DFT results

PET-OMat-S (machine-learned potential) gives Sc5Al3 (space group I4/mcm) an energy of formation of -0.3 eV/atom. r²SCAN gives LaY2Au2Zn2Si4 (space group Immm) an energy of formation of -0.7 eV/atom. r²SCAN gives CdCr2Te4 (space group Fd-3m) an energy of formation of -0.5 eV/atom. HSE predicts that Ag3TlZrS4 (space group P-43m) has an energy of formation of -0.7 eV/atom. r²SCAN predicts that MgAu2 (space group Cmcm) has an energy of formation of -0.5 eV/atom. PET-OMATPES (a learned potential that was trained on r2SCAN), at its own relaxed structure and not DFT's predicts that full-Heusler Ru2TiSi has an energy of formation of -1.0 eV/atom. r²SCAN gives Pu2Si3 (space group Fmmm) an energy of formation of -0.5 eV/atom. r2SCAN+rVV10 gives RbMg4Sb2As (space group P4/mmm) an energy of formation of -0.7 eV/atom. r²SCAN predicts that PdNbO4 (space group P21/c) has an energy of formation of -1.8 eV/atom. r²SCAN gives TlNpWO6 (space group C2/m) an energy of formation of -2.4 eV/atom. r2SCAN+rVV10 gives RhVS3 (space group R3c) an energy of formation of -0.9 eV/atom. r2SCAN+U predicts that LiFe2CrV2O8 (space group C2221) has an energy of formation of -2.2 eV/atom. r²SCAN gives Y2Pt2Si (space group C2/c) an energy of formation of -1.2 eV/atom. GGA-PBEsol gives HgSb2S4 (space group C2/m) an energy of formation of -0.3 eV/atom. r2SCAN+U predicts that HgPu2F7 (space group P-1) has an energy of formation of -3.5 eV/atom. LDA gives NaBaHfNbO6 (space group F-43m) (remark: doubtful: it includes the strain energy of another functional's geometry) an energy of formation of -3.3 eV/atom. r²SCAN gives PtCuAg2 (space group R3m) an energy of formation of 0.0 eV/atom. r²SCAN predicts that KAgPdF6 (space group P312) has an energy of formation of -1.8 eV/atom. GGA-PBEsol gives Ba2FePbS6 (space group P4/mmm) an energy of formation of -0.8 eV/atom. PET-OMat-S (machine-learned potential) predicts that Hf3ZrS2Se4Te2 (space group Cm) (remark: doubtful: it includes the strain energy of another functional's geometry) has an energy of formation of -1.3 eV/atom. r²SCAN predicts that Sr2NpO4 (space group Pbam) has an energy of formation of -3.3 eV/atom. GGA-PBEsol gives MoPt3Si5 (space group P3m1) an energy of formation of -0.4 eV/atom. r²SCAN gives In5GaP2As4 (space group P4mm) an energy of formation of -0.1 eV/atom. PET-MAD-S 1.6 (machine-learned potential) predicts that LiCaLuF6 (space group P3) has an energy of formation of -4.1 eV/atom. SevenNet-0+D3(BJ) (machine-learned potential) gives Mg2InSbO6 (space group R3) an energy of formation of -2.1 eV/atom. r2SCAN+rVV10 predicts that Bi3Te2Se2 (space group C2/m) has an energy of formation of -0.3 eV/atom. GGA-PBEsol gives CsKSe (space group P42/mmc) an energy of formation of -1.1 eV/atom. r²SCAN gives GdTaB4 (space group P6/mmm) an energy of formation of -0.7 eV/atom. r²SCAN predicts that SrMg11Ag (space group C2/m) has an energy of formation of -0.1 eV/atom. GAM gives InGaSbP (space group P4/nmm) an energy of formation of 0.3 eV/atom. r2SCAN+rVV10 gives Cs2TiGe3O9 (space group P63/m) an energy of formation of -2.3 eV/atom. r²SCAN gives ordered Ba0.25Sr0.75Mg2 (space group R3m) an energy of formation of -0.1 eV/atom.